Computed values

ZnInAsTe [#160], substitutional Sn on the In site (Sn_{In}), in the growth limit that most favours this defect by r2SCAN+rVV10 with HSE06 band edges => formation energy at the VBM for charge state +1 -0.45 eV, formation energy at the VBM for charge state 0 0.56 eV
AgI3O8 [Pnc2], Cd on Ag's site, site 2b at 0.5 0 0.03, in equilibrium with the phases into which the crystal would decompose by r2SCAN with HSE06 band edges (remark: further charges may be stable) => formation energy at the VBM for charge state +1 -0.72 eV
CsNiCl3-type cesium cadmium bromide, substitutional Ba on the Cs site (Ba_{Cs}), in the growth limit that most favours this defect by r2SCAN+rVV10 with HSE06 band edges => formation energy at the VBM for charge state +1 -1.68 eV, formation energy at the VBM for charge state 0 1.53 eV, formation energy at the VBM for charge state -1 5.25 eV
BaGa2Ge2O8 [P21/c], Co on Ga's site, site 4e at 0.43 0.08 0.73, in the growth that favours it most by r2SCAN with HSE06 band edges (remark: further charges may be stable) => formation energy at the VBM for charge state -1 4.28 eV
Ba₂ZnSb₂ [#72], substitutional La on the Ba site (La_{Ba}), in the growth limit that most favours this defect by r2SCAN+rVV10 with HSE06 band edges => formation energy at the VBM for charge state +1 0.07 eV, formation energy at the VBM for charge state 0 0.85 eV
Ba₂Hf₃O₈ [#12], substitutional K on the Ba site (K_{Ba}), in the growth limit that most favours this defect by r2SCAN with HSE06 band edges => formation energy at the VBM for charge state +1 0.69 eV, formation energy at the VBM for charge state 0 1.03 eV, formation energy at the VBM for charge state -1 2.20 eV
SrCa₈As₆ [#148], substitutional O on the As site (O_{As}), in the growth limit that most favours this defect by r2SCAN+rVV10 with HSE06 band edges => formation energy at the VBM for charge state +1 0.39 eV, formation energy at the VBM for charge state 0 1.83 eV, formation energy at the VBM for charge state -1 3.76 eV
beta-germanium disulfide [#14], substitutional Cl on the S site (Cl_{S}), 4e (0.22, 0.04, 0.38), under optimal growth conditions for forming this defect by r2SCAN+rVV10 with HSE06 band edges => formation energy at the VBM for charge state +1 -0.80 eV, formation energy at the VBM for charge state 0 1.18 eV, formation energy at the VBM for charge state -1 3.56 eV
Zn2TaN3 [Cmc21], Fe on Zn's site, in equilibrium with the phases into which the crystal would decompose by r2SCAN with HSE06 band edges => formation energy at the VBM for charge state +2 -1.17 eV, formation energy at the VBM for charge state +1 -1.07 eV, formation energy at the VBM for charge state 0 0.97 eV, formation energy at the VBM for charge state -1 4.01 eV, formation energy at the VBM for charge state -2 7.80 eV
TlPt₂Se₃ [#164], Se-site vacancy (V_{Se}), in the growth limit that most favours this defect by r2SCAN with HSE06 band edges (remark: further charges may be stable) => formation energy at the VBM for charge state +1 1.88 eV, formation energy at the VBM for charge state 0 1.74 eV, formation energy at the VBM for charge state -1 2.45 eV
Zn₂SeS [#160], S self-interstitial (Sᵢ), in the growth limit that most favours this defect by r2SCAN with HSE06 band edges => formation energy at the VBM for charge state +2 2.37 eV, formation energy at the VBM for charge state +1 2.05 eV, formation energy at the VBM for charge state 0 2.35 eV, formation energy at the VBM for charge state -2 7.64 eV
Ca₃MgO₄ [#65], Mg-on-Ca antisite defect (Mg_{Ca}), Wyckoff 4f, x = 0.25, y = 0.25, z = 0.5, most favourable chemical potentials for this defect by r2SCAN with HSE06 band edges => formation energy at the VBM for charge state 0 0.16 eV
cubic indium arsenide [#216], substitutional I on the As site (I_{As}), in the growth limit that most favours this defect by r2SCAN+rVV10 with HSE06 band edges (remark: further charges may be stable) => formation energy at the VBM for charge state +2 0.05 eV, formation energy at the VBM for charge state +1 0.47 eV, formation energy at the VBM for charge state 0 0.89 eV
BaHgSe₂ [#26], Hg-on-Ba antisite defect (Hg_{Ba}), 2a site (0, 0.39, 0.32), most favorable growth conditions for the defect by r2SCAN+rVV10 with HSE06 band edges => formation energy at the VBM for charge state +2 0.98 eV, formation energy at the VBM for charge state +1 1.47 eV, formation energy at the VBM for charge state 0 0.99 eV, formation energy at the VBM for charge state -1 2.36 eV, formation energy at the VBM for charge state -2 3.73 eV
vanadium pentoxide (V₂O₅) [#63], substitutional N on the O site (N_{O}), 8f site at (0, 0.25, 0.57), in equilibrium with the host's decomposition products by r2SCAN+rVV10 with HSE06 band edges => formation energy at the VBM for charge state +3 -1.80 eV, formation energy at the VBM for charge state 0 5.58 eV, formation energy at the VBM for charge state -1 7.68 eV
CuAu-ordered InGaP₂, substitutional Sn on the In site (Sn_{In}), in the growth limit that most favours this defect by r2SCAN with HSE06 band edges => formation energy at the VBM for charge state +1 -0.80 eV, formation energy at the VBM for charge state 0 0.94 eV, formation energy at the VBM for charge state -1 3.20 eV
BiSb₃Te₆ [#11], Sb-site vacancy (V_{Sb}), 2e (0.58, 0.25, 0.64), under optimal growth conditions for forming this defect by r2SCAN+rVV10 with HSE06 band edges (remark: further charges may be stable) => formation energy at the VBM for charge state +1 0.84 eV, formation energy at the VBM for charge state -1 0.95 eV, formation energy at the VBM for charge state -3 1.02 eV
In₃GaN₄ [#8], substitutional Sn on the In site (Sn_{In}), Wyckoff position 2a at (0.49, 0, 0.49), chemical potentials set by the host's decomposition phases by r2SCAN with HSE06 band edges (remark: further charges may be stable; Its formation energy is below zero at every Fermi level, so either the crystal takes up this defect in bulk, or a competing phase that would limit it isn't listed) => formation energy at the VBM for charge state +1 -1.46 eV, formation energy at the VBM for charge state 0 -0.46 eV
scheelite-type zirconium silicate, Zr-site vacancy (V_{Zr}), in the growth limit that most favours this defect by r2SCAN with HSE06 band edges => formation energy at the VBM for charge state +1 6.89 eV, formation energy at the VBM for charge state 0 8.38 eV, formation energy at the VBM for charge state -2 12.10 eV, formation energy at the VBM for charge state -3 13.55 eV, formation energy at the VBM for charge state -4 15.85 eV
barium azide (Ba(N₃)₂) [#11], N-site vacancy (V_{N}), 2e (0.78, 0.25, 0.58), μ_i from equilibrium with the host's decomposition phases by r2SCAN with HSE06 band edges (remark: From another starting structure this defect rearranged the whole cell, so a lower form exists, its energies are upper limits, and its levels may be wrong) => formation energy at the VBM for charge state +2 -2.15 eV, formation energy at the VBM for charge state +1 -2.89 eV, formation energy at the VBM for charge state 0 0.53 eV, formation energy at the VBM for charge state -1 5.25 eV
NiAs-type magnesium telluride [#194], substitutional F on the Te site (F_{Te}), in the growth limit that most favours this defect by r2SCAN+rVV10 with HSE06 band edges => formation energy at the VBM for charge state +1 0.10 eV, formation energy at the VBM for charge state 0 1.60 eV
magnesium tetraboride (MgB₄) [#62], B-site vacancy (V_{B}), 8d (0.13, 0.06, 0.44), at the defect's most favourable chemical potentials by r2SCAN with HSE06 band edges (remark: further charges may be stable) => formation energy at the VBM for charge state -1 3.23 eV, formation energy at the VBM for charge state -2 3.63 eV, formation energy at the VBM for charge state -3 4.43 eV
YP5O14 [C2/c], interstitial Li, in the growth that favours it most by r2SCAN with HSE06 band edges (remark: further charges may be stable) => formation energy at the VBM for charge state +1 -2.84 eV
Ba4Hf3O10 [I4/mmm], Er on Ba's site, site 4e at 0 0 0.3, in the growth that favours it most by r2SCAN with HSE06 band edges => formation energy at the VBM for charge state +1 -2.20 eV
monoclinic Cu2Al2Te3Se [C2], Er-for-Cu substitution, defect formation energy minimized over growth conditions by r2SCAN+rVV10 with HSE06 band edges (remark: further charges may be stable) => formation energy at the VBM for charge state +2 1.69 eV, formation energy at the VBM for charge state +1 2.71 eV, formation energy at the VBM for charge state 0 3.72 eV, formation energy at the VBM for charge state -1 5.79 eV, formation energy at the VBM for charge state -2 7.69 eV, formation energy at the VBM for charge state -3 10.43 eV
MoTe2 [P-6m2], Ta on Mo's site, site 2h at 1/3 2/3 0.32, in the growth that favours it most by r2SCAN+rVV10 with HSE06 band edges => formation energy at the VBM for charge state +1 0.53 eV, formation energy at the VBM for charge state 0 0.32 eV, formation energy at the VBM for charge state -1 0.65 eV
β-antimony tetroxide [#15], substitutional Cl on the O site (Cl_{O}), Wyckoff site 8f, x = 0.19, y = 0.45, z = 0.68, optimal growth conditions for forming this defect by r2SCAN with HSE06 band edges => formation energy at the VBM for charge state +1 0.33 eV, formation energy at the VBM for charge state -1 6.66 eV
Sb2Te3 [C2/m], N on Te's site, site 4i at 0.36 0 0.5, in the growth that favours it most by r2SCAN+rVV10 with HSE06 band edges (remark: further charges may be stable) => formation energy at the VBM for charge state +1 2.65 eV, formation energy at the VBM for charge state -1 2.67 eV
CuPt-ordered GaAlAs₂ [#160], substitutional Mg on the Al site (Mg_{Al}), in the growth limit that most favours this defect by r2SCAN with HSE06 band edges => formation energy at the VBM for charge state 0 1.22 eV, formation energy at the VBM for charge state -1 1.26 eV
SrY₂S₄ [#62], substitutional Pm on the Y site (Pm_{Y}), 4c site (0.07, 0.25, 0.39), most favorable growth conditions for this defect by r2SCAN with HSE06 band edges => formation energy at the VBM for charge state +2 0.39 eV, formation energy at the VBM for charge state 0 0.03 eV
CaY₂O₄ [#63], Y-site vacancy (V_{Y}), in the growth limit that most favours this defect by r2SCAN with HSE06 band edges (remark: further charges may be stable) => formation energy at the VBM for charge state -3 8.57 eV
CuGaTeSe [#9], substitutional N on the Te site (N_{Te}), in the growth limit that most favours this defect by r2SCAN+rVV10 with HSE06 band edges => formation energy at the VBM for charge state 0 2.65 eV, formation energy at the VBM for charge state -1 2.69 eV